Computed values

compound & symmetry & system & theory & remark & result \\
\hline
Cd4HgS3Se2 & R3m & - & PET-MAD-S 1.6 (machine-learned potential) & - & elastic constant C44 12.24 GPa; Poisson's ratio (Hill average) 0.377; longitudinal speed of sound in a polycrystal 3.611 km/s; transverse speed of sound in a polycrystal 1.607 km/s; elastic Debye temperature 180.3 K \\
Ga3SiCN3 & Pm & - & r²SCAN & - & strongest Raman line 533 cm-1; strongest Raman line percent of area 13; strongest Raman line efficiency 22 ×10⁻⁹ per cm per sr; total Raman efficiency 170 ×10⁻⁹ per cm per sr; mean electronic permittivity 5.62 \\
WO$_3$ & P2$_1$/c, No. 14 & substitutional fluorine impurity at the oxygen site, 4e (0.04, 0.54, 0.28), under optimal growth conditions for forming this defect & r2SCAN with HSE06 band edges & further charges may be stable & formation energy with Fermi level at valence band top (charge +1) -2.93 eV \\
FeCo$_2$Zn & Fm-3m, No. 225 & - & PBEsol+SOC & - & density of states within about 0.4 eV of the Fermi level 0.756 states/eV per atom; largest spin moment on one atom 2.581 μB; largest orbital moment on one atom, in size 0.050 μB \\
Mg$_3$Se$_2$S & Cc, No. 9 & - & r²SCAN & - & lattice thermal conductivity along a at 300 K by the Boltzmann equation in r2SCAN 13.78 W/(m K); lattice thermal conductivity along b at 300 K by the Boltzmann equation in r2SCAN 11.65 W/(m K); lattice thermal conductivity along c at 300 K by the Boltzmann equation in r2SCAN 13.66 W/(m K); free path beyond which half of the heat is carried at 300 K by the Boltzmann equation in r2SCAN 138.2 nm; mean lattice thermal conductivity with one isotope of each element at 300 K by the Boltzmann equation in r2SCAN 13.51 W/(m K); share of the heat-carrying phonons' scattering that is by four-phonon collisions at 300 K by the Boltzmann equation in r2SCAN 9.4 % \\
MnAl & Pnma, No. 62 & - & r²SCAN & - & colour CIELAB (L*) 75; colour CIELAB (a*) 3; colour CIELAB (b*) 0.00; colour CIELAB (C*) 3 \\
AgBiOTe & P4/nmm, No. 129 & - & r²SCAN & - & field gradient Vzz (O) -2.10 ×10²¹ V/m²; field gradient's asymmetry (O) 0.00; quadrupole coupling size (O) 1.30 MHz; highest NQR line (O) 0.390 MHz; field gradient Vzz (Te) 20.5 ×10²¹ V/m²; field gradient's asymmetry (Te) 0.00 \\
TaN(11-20) (P-62m)/cubic LaSe(100) & - & - & r2SCAN+rVV10 & - & shortest distance across 2.52 Å \\